Computed values

1. Ba$_{6}$MgAu$_{3}$ in P2$_{1}$/m: r2SCAN meta-GGA energy above hull 74 meV/atom, cohesive energy 2.87 eV/atom, density 5.37 g/cm³, formation energy with spin-orbit coupling -0.446 eV/atom
2. CrSb$_{2}$F$_{12}$ in P$\bar{1}$: r2SCAN+U+rVV10 energy above hull 80 meV/atom, density 4.41 g/cm³, formation energy with spin-orbit coupling -2.518 eV/atom
3. K2NiTiS4 in C2/c: r2SCAN+rVV10 energy above hull 50 meV/atom, cohesive energy 4.27 eV/atom, density 2.56 g/cm³
4. SrCePuN$_{3}$ in P2$_{1}$/m: r2SCAN meta-GGA energy above hull 83 meV/atom, cohesive energy 5.27 eV/atom, density 8.42 g/cm³, formation energy with spin-orbit coupling -1.394 eV/atom